[r2SCAN+U] Ba2MnSbO6 (space group I4/mmm, tetragonal): unit cell volume = 269.6 Å³, number of formula units Z = 2